DFT (r2SCAN) predicts that ScMg4Pt5 in P4/mmm, no. 123 has a width of the hyperbolic frequency range of 0.00 eV and a ⟨ε2^inter⟩ (800–2500 nm) of 31. DFT (r2SCAN) predicts that CaPtIn4 in Cmcm, no. 63 has a width of the hyperbolic frequency range of 0.00 eV and a ⟨ε2^inter⟩ (800–2500 nm) of 40. DFT (r2SCAN) predicts that BiScS2 in R-3m, no. 166 has a width of the hyperbolic frequency range of 1.12 eV and a ⟨ε2^inter⟩ (800–2500 nm) of 0.80. DFT (r2SCAN) gives Mg3Ag4Al in I4/mmm, no. 139 a width of the hyperbolic frequency range of 0.00 eV and a ⟨ε2^inter⟩ (800–2500 nm) of 23. DFT (r2SCAN) gives BaPdPtGa2 in I-4m2, no. 119 a width of the hyperbolic frequency range of 0.00 eV and a ⟨ε2^inter⟩ (800–2500 nm) of 30. DFT (r2SCAN) gives YbCoGe2 in Cmcm a width of the hyperbolic frequency range of 0.00 eV and a ⟨ε2^inter⟩ (800–2500 nm) of 32. DFT (r2SCAN) predicts that SrMgPdZn in R3m, no. 160 has a width of the hyperbolic frequency range of 0.00 eV and a ⟨ε2^inter⟩ (800–2500 nm) of 29. r2SCAN+rVV10 gives Y8GaTe4S3 in R-3m, no. 166 a width of the hyperbolic frequency range of 0.20 eV and a ⟨ε2^inter⟩ (800–2500 nm) of 16.